First-principles data

LiNbO3-type ZnGeO3 (R3c) / GGA-PBEsol / conventional cell volume (hexagonal axes) 286.7 Å³ / number of atoms in the cell 30
cubic Rb2NbBr6Cl (Fd-3m) / r²SCAN / cell volume V (80 atoms) 2921 Å³ / volume per atom 36.51 Å³
TiPtPd2Si4 (Pm) / GGA-PBEsol / conventional cell volume 119.3 Å³ / number of formula units Z 1 / volume per atom 14.91 Å³
monoclinic MnVSb2Br2 (Pm) / SevenNet-0 (machine-learned potential) (remark: doubtful: it relaxed to a cell whose proportions differ from the given one's by over 8%) / unit cell volume (6 atoms) 166.5 Å³
monoclinic Mg2HfO4 (C2/m) / r²SCAN / volume of the unit cell 176.8 Å³ / number of formula units Z 2
monoclinic TiSnS3Se (Pm) / PET-OMat-S+D3(BJ) (machine-learned potential) / unit cell volume (12 atoms) 255.6 Å³ / volume per atom 21.30 Å³
orthorhombic ScRhSi (Pnma) / HSE / volume of the conventional unit cell (Z = 4) 189.4 Å³ / volume per atom 15.78 Å³
Al5P4Sb (I-4m2) / AM05 / cell volume (20 atoms) 441.8 Å³ / volume per atom 22.09 Å³
Na2MgFeF7 (Imma) / PBE+U / unit-cell volume (44 atoms) 572.9 Å³
Ta2C (Fd-3m) / MACE-MPA-0 (machine-learned potential) / cell volume V 663.4 Å³ / number of formula units Z 16 / volume per atom 13.82 Å³
tetragonal AgAu2NbTe4 (P-42m) / r²SCAN+rVV10 / unit-cell volume 243.8 Å³ / number of formula units Z 1
rhombohedral Rh4Sb3Te5 (R3) / r²SCAN / volume of the conventional unit cell (hexagonal axes) 809.3 Å³ / number of formula units Z 3
trirutile LiNbWO6 / HSE / unit cell volume 203.2 Å³ / number of formula units Z 2 / volume per atom 11.29 Å³
hexagonal AuAg (P-6m2) / HSE12s / volume of the unit cell 44.30 Å³ / number of atoms in the cell 2 / volume per atom 22.15 Å³
cubic NaBaHgSb (F-43m) / r²SCAN / cell volume (16 atoms) 522.0 Å³
ilmenite NiTiO3 (R-3) / rigid-ion Morse (force field) / conventional cell volume (hexagonal axes, 30 atoms) 311.8 Å³